Computed values

At the AM05 level, Ca3In2O6 (space group I4/mmm) shows a conduction-band effective mass of 0.30 m0.
According to r²SCAN, Ni4GaP (space group Pmc21) has a mean Ni Bader volume of 11.0 Å³, a mean Ga Bader volume of 12.0 Å³ and a mean P Bader volume of 12.5 Å³.
According to r²SCAN, plattnerite (lead dioxide) (temperature: 600 K) has an a-axis phonon thermal conductivity κph of 5.4 W/m·K, a κL along b of 5.4 W/m·K and a κph ∥ c of 6.4 W/m·K.
According to MACE-MPA-0 (machine-learned potential), CaPt2Ge2 (space group #139) has a lowest zone-center optical phonon frequency (negative if imaginary) of -37.83 cm-1.
At the r2SCAN+rVV10 level, CdInSbTe (space group #160) (temperature: 600 K) shows a wavenumber below which modes carry 50% of the heat in a polycrystal with 100 nm grains of 37 cm-1 and a wavenumber below which modes carry 90% of the heat in a polycrystal with 100 nm grains of 83 cm-1.
At the GFN1-xTB (tight binding) level, AgCu8 (space group #162) (-0.5% [1-100] uniaxial strain) shows a strain energy per atom of 0.076 meV per atom and a uniaxial normal stress (compression negative) of -0.383 GPa.
At the optB86b-vdW level, Zr2TiS4Se2 (space group #8) shows a calculated max. energy gap near EF of 0.299 eV and a calculated energy gap between occupied and unoccupied states of 0.299 eV.
At the r²SCAN level, Sr3Pd2 (space group #127) shows a perceptual lightness L* of 76, a CIE 1976 a* coordinate of -2, a CIELAB b* (+ yellow, − blue) of 4 and a CIELAB chroma of 5.
At the r2SCAN+U level, YVF5 (space group C2/c) (at 300 K) shows a wavenumber below which modes carry 50% of the heat in a polycrystal with 100 nm grains of 73 cm-1 and a wavenumber below which modes carry 90% of the heat in a polycrystal with 100 nm grains of 234 cm-1.
According to r²SCAN, Sc4MgRh2Zn (space group #166) has a mean Sc Bader volume of 11.7 Å³, a mean Mg Bader volume of 7.5 Å³, a mean Rh Bader volume of 34.7 Å³ and a mean Zn Bader volume of 21.4 Å³.
At the LAK level, NbTi3C4 (space group Cmmm) shows a mean density of states in a window of roughly ±0.2 eV centred on EF of 0.217 states/eV per atom.
According to r²SCAN, La3Ag (space group #44) has an Im ε_inter at ħω = 0.5 eV of 153, an Im ε_inter at ħω = 0.75 eV of 87, an Im ε_inter at ħω = 1 eV of 46, an Im ε_inter at ħω = 1.25 eV of 37, an Im ε_inter at ħω = 1.5 eV of 35 and an Im ε_inter at ħω = 2 eV of 18.
At the r²SCAN level, La2Si3O9 (space group #176) (temperature: 600 K) shows a 50% thermal conductivity accumulation frequency of 65 cm-1 and a 90% thermal conductivity accumulation frequency of 445 cm-1.
According to r²SCAN, LaTiNbGe2 (space group #119) has a 5d orbital population per La atom (occupied states) of 2.1, a DOS-weighted average of E − EF over occupied La 5d states of -2.32 eV, a 4f orbital population per La atom (occupied states) of 0.2, a DOS-weighted average of E − EF over occupied La 4f states of -1.47 eV, a 3d orbital population per Ti atom (occupied states) of 2.8 and a DOS-weighted average of E − EF over occupied Ti 3d states of -1.26 eV.
According to r²SCAN, LiInTeS4 (space group #74) has a conduction-band density-of-states effective mass of 0.53 m0, an electron effective density of states (Nc) at room temperature of 9.7e+18 cm^-3, a splitting between the lowest and second-lowest conduction bands of 0.87 eV, a mh* of 0.95 m0, a mdh* of 1.6 m0 and a valence-band effective DOS at room temperature of 4.9e+19 cm^-3.
According to r2SCAN with spin–orbit coupling, p-type transport in beta-tridymite silica (space group #194) has a Seebeck coefficient at 900 K and a carrier concentration of 1e+18 cm⁻³ of 844 μV K⁻¹, a Seebeck coefficient at 900 K and a carrier concentration of 1e+19 cm⁻³ of 646 μV K⁻¹, a Seebeck coefficient at 900 K and a carrier concentration of 1e+20 cm⁻³ of 448 μV K⁻¹ and a Seebeck coefficient at 900 K and a carrier concentration of 1e+21 cm⁻³ of 248 μV K⁻¹.